Calculations on SnV₃S₆ (P6₃22, no. 182) with r2SCAN meta-GGA yield a Sn-5s N(EF) per eV per Sn atom of 0.039, a Sn-5p N(EF) per eV per Sn atom of 0.086, a V-3d N(EF) per eV per V atom of 1.01 and a S-3p N(EF) per eV per S atom of 0.078. Calculations on Hf6RhSe2 (P-62m) with r2SCAN meta-GGA yield a Hf-5d N(EF) per eV per Hf atom of 0.62, a Rh-4d N(EF) per eV per Rh atom of 0.27 and a Se-4p N(EF) per eV per Se atom of 0.046. With r²SCAN+rVV10, we obtain for Ca₂Sc₃Bi₄ (P2₁/c, no. 14) a Ca-3d N(EF) per eV per Ca atom of 0.22, a Sc-3d N(EF) per eV per Sc atom of 0.91, a Bi-6s N(EF) per eV per Bi atom of 0.005 and a Bi-6p N(EF) per eV per Bi atom of 0.051. Calculations on CaAcZnGa (F4̄3m, no. 216) with r2SCAN meta-GGA yield a Ca-3d N(EF) per eV per Ca atom of 0.25, an Ac-6d N(EF) per eV per Ac atom of 0.56, an Ac-5f N(EF) per eV per Ac atom of 0.12, a Zn-3d N(EF) per eV per Zn atom of 0.004, a Ga-4s N(EF) per eV per Ga atom of 0.028 and a Ga-4p N(EF) per eV per Ga atom of 0.26. Calculations on Tl₂CeU₂Se₆ (C2/m, no. 12) with r²SCAN+rVV10 yield a Tl-6s N(EF) per eV per Tl atom of 0.001, a Tl-6p N(EF) per eV per Tl atom of 0.008, a Ce-5d N(EF) per eV per Ce atom of 0.074, a Ce-4f N(EF) per eV per Ce atom of 0.25, a U-6d N(EF) per eV per U atom of 0.041 and a U-5f N(EF) per eV per U atom of 0.66. With r²SCAN+rVV10, we obtain for SrYNiTe3 (C2/m) a Sr-4d N(EF) per eV per Sr atom of 0.036, an Y-4d N(EF) per eV per Y atom of 0.14, a Ni-3d N(EF) per eV per Ni atom of 1.04, a Te-5s N(EF) per eV per Te atom of 0.003 and a Te-5p N(EF) per eV per Te atom of 0.10. Calculations on Mn₅PdPt₆ (Immm, no. 71) with r2SCAN meta-GGA yield a Mn-3d N(EF) per eV per Mn atom of 0.19, a Pd-4d N(EF) per eV per Pd atom of 0.60 and a Pt-5d N(EF) per eV per Pt atom of 0.31. With r2SCAN meta-GGA, we obtain for Fe₃IrSi₄ (R3, no. 146) a Fe-3d N(EF) per eV per Fe atom of 0.91, an Ir-5d N(EF) per eV per Ir atom of 0.30 and a Si-3p N(EF) per eV per Si atom of 0.11.